Task: estimate the DFT-PBEsol result for SnSiO4 (Cmmm) (+2% uniaxial strain along [001]) (remark: doubtful: two programs disagree under PBEsol).
Answer: mean lattice thermal conductivity at 300 K 20.75 W/(m K)

Task: estimate the PET-OMAD-S (machine-learned potential) result for RbYS2 (R-3m).
Answer: mean lattice thermal conductivity at 300 K 4.130 W/(m K), lattice thermal conductivity across the c axis at 300 K 4.714 W/(m K), lattice thermal conductivity along the c axis at 300 K 2.963 W/(m K) and mean lattice thermal conductivity at 300 K with a single isotope of each element 4.167 W/(m K)